First-principles data

Q: What does HSE06 give for MgZr<sub>3</sub> in Pm-3m, no. 221?
A: The unit cell volume is 89.59 Å³, the number of formula units Z is 1 and the volume per atom is 22.40 Å³.

Task: estimate the r²SCAN+rVV10 result for Co<sub>3</sub>Ti<sub>3</sub>SbTe<sub>3</sub> in R3m, no. 160.
Answer: conventional cell volume (hexagonal axes) 584.7 Å³, number of formula units Z 3 and volume per atom 19.49 Å³

Q: What does OFR2 give for ErPt<sub>3</sub> in Pm-3m, no. 221?
A: The cell volume (4 atoms) is 66.70 Å³ and the volume per atom is 16.67 Å³.

Q: What does MACE-MPA-0+D3(BJ) (machine-learned potential) give for BaCaBiAsO<sub>6</sub> in R3, no. 146?
A: The conventional cell volume (hexagonal axes, 30 atoms) is 421.6 Å³.

Task: estimate the PBEsol result for K<sub>2</sub>TaNbO<sub>6</sub> in Pmm2, no. 25.
Answer: cell volume V 127.4 Å³, number of formula units Z 1 and volume per atom 12.74 Å³

Q: What does r²SCAN+D4 give for ZrRhBi in F-43m, no. 216?
A: The unit cell volume is 260.9 Å³ and the number of formula units Z is 4.

Q: What does AM05 give for A-type praseodymium sesquioxide?
A: The unit cell volume (5 atoms) is 78.05 Å³.

Task: estimate the r²SCAN result for GaAl5P5As in Cm.
Answer: cell volume (24 atoms) 501.3 Å³

Task: estimate the LDA result for CaAgTeF in P4/nmm, no. 129.
Answer: unit-cell volume (Z = 2) 153.5 Å³

Q: What does HSE06 give for Sr<sub>3</sub>OSe<sub>2</sub> in P-3m1, no. 164?
A: The unit-cell volume (6 atoms) is 154.3 Å³.

Q: What does LDA give for CaZn<sub>5</sub>O<sub>6</sub> in P31m, no. 157?
A: The conventional cell volume (12 atoms) is 145.7 Å³.

Task: estimate the r²SCAN result for pure-silica chabazite (silicon dioxide).
Answer: volume of the conventional unit cell (hexagonal axes, 108 atoms) 2377 Å³

Q: What does r²SCAN+rVV10 give for Cs<sub>2</sub>ReI<sub>4</sub>Br<sub>2</sub> in C2/m, no. 12?
A: The cell volume V (18 atoms) is 701.5 Å³.

Task: estimate the PET-OMat-S (machine-learned potential) result for beta-HGaO<sub>2</sub>.
Answer: unit-cell volume (Z = 2) 66.18 Å³

Task: estimate the PBEsol result for Cs<sub>4</sub>IrCuC<sub>4</sub> in P-3m1, no. 164.
Answer: unit cell volume 278.2 Å³ and number of formula units Z 1

Q: What does PET-OMat-S (machine-learned potential) give for Li4GeSiSe6 in Cm?
A: The cell volume is 577.2 Å³ and the number of atoms in the cell is 24.

Task: estimate the PET-OMAD-S (machine-learned potential) result for Ga<sub>4</sub>CN<sub>2</sub>O in I-42m, no. 121.
Answer: conventional cell volume 187.9 Å³, number of atoms in the cell 16 and volume per atom 11.75 Å³

Q: What does MACE-MPA-0+D3(BJ) (machine-learned potential) give for indium monotelluride in C2/m, no. 12?
A: The volume of the unit cell (8 atoms) is 249.4 Å³.

Q: What does HSEsol give for NaAl<sub>4</sub>As<sub>3</sub>Te<sub>2</sub> in I-4m2, no. 119?
A: The volume of the conventional unit cell (20 atoms) is 530.4 Å³.

Q: What does r²SCAN give for ordered Cu<sub>2</sub>Sb<sub>0.25</sub>As<sub>0.75</sub> in Amm2, no. 38?
A: The unit cell volume (24 atoms) is 349.3 Å³ and the volume per atom is 14.55 Å³.

Q: What does PET-MAD-S 1.6 (machine-learned potential) give for rhombohedral copper scandium oxide?
A: The unit cell volume (hexagonal axes) is 152.4 Å³ and the number of atoms in the cell is 12.

Task: estimate the optB88-vdW result for magnesium antimonate in C2/m, no. 12.
Answer: volume of the conventional unit cell 226.9 Å³, number of atoms in the cell 18 and volume per atom 12.60 Å³

Q: What does r²SCAN+rVV10 give for Ba<sub>2</sub>InGaSe<sub>5</sub> in Cmc2<sub>1</sub>, no. 36?
A: The volume of the conventional unit cell (Z = 4) is 1026 Å³.

Q: What does PET-OMat-S (machine-learned potential) give for M-yttrium tantalate?
A: The conventional cell volume (24 atoms) is 301.3 Å³.